[r2SCAN] Cl1 La1 O4 Tc1 (space group #12): mean Bader charge (La) = 2.25 e, mean Bader charge (Tc) = 2.44 e, mean Bader charge (O) = -0.99 e, mean Bader charge (Cl) = -0.73 e
[r2SCAN] Fe1 Ni1 Pt1 V1 (space group #119): mean Bader charge (V) = 1.16 e, mean Bader charge (Fe) = 0.32 e, mean Bader charge (Ni) = -0.21 e, mean Bader charge (Pt) = -1.26 e
[r2SCAN] Ba2 N8 Si5 (space group #31): mean Bader charge (Ba) = 1.47 e, mean Bader charge (Si) = 3.17 e, mean Bader charge (N) = -2.35 e
[r2SCAN] As3 Ca2 Mg1 Ni4 (space group #115): mean Bader charge (Ca) = 1.39 e, mean Bader charge (Mg) = 1.51 e, mean Bader charge (Ni) = -0.41 e, mean Bader charge (As) = -0.88 e